When Y3Zr3RuBi2 (P-62m) is calculated with r2SCAN+rVV10, the energy above hull is 97 meV/atom, the cohesive energy is 5.34 eV/atom, the states at Fermi level is 0.80 per eV per atom, the unenhanced Sommerfeld coefficient is 16.92 mJ/(mol K²), the density is 7.70 g/cm³ and the formation energy with spin-orbit coupling is -0.568 eV/atom.
We ran PBEsol+DMFT on RbMoTeO6 (P-31m, #162) and found that its electronic heat capacity coefficient γ is 16.902 mJ/(mol K²).
We ran r2SCAN meta-GGA on V2CSb (R-3m, #166) and found that its energy above hull is 96 meV/atom, its cohesive energy is 5.26 eV/atom, its states at Fermi level is 0.37 per eV per atom, its unenhanced Sommerfeld coefficient is 3.48 mJ/(mol K²), its density is 7.10 g/cm³ and its formation energy with spin-orbit coupling is -0.380 eV/atom.
We ran PBEsol+DMFT on MoV2S6 (R-3, #148) and found that its electronic heat capacity coefficient γ is 19.980 mJ/(mol K²).
We ran a learned potential, harmonic, at constant volume, without any electrons' part, on a structure that the potential relaxed and DFT didn't on Re3NiSi4 (R3) and found that its harmonic heat capacity at 298 K by a learned potential is 174.4 J/(mol K).
We ran r2SCAN, harmonic on W9Tc11Zn3Si37 (P4mm, #99) and found that its ratio of the lowest phonon gap's upper edge to its lower (1 if there is no gap) by r2SCAN is 1, its zero-point energy by r2SCAN is 50.9 meV per atom and its vibrational entropy at 298 K by r2SCAN is 1296 J/(mol K).
When Y3Au7Ge4 (C2/m, #12) is calculated with r2SCAN meta-GGA, the energy above hull is 33 meV/atom, the cohesive energy is 4.30 eV/atom, the states at Fermi level is 0.25 per eV per atom, the unenhanced Sommerfeld coefficient is 8.3 mJ/(mol K²), the density is 11.76 g/cm³ and the formation energy with spin-orbit coupling is -0.617 eV/atom.
When WRu4NiAl2 (R-3m, #166) (+1.2% (10-10) biaxial strain) is calculated with PBEsol+DMFT, the electronic heat capacity coefficient γ is 16.632 mJ/(mol K²).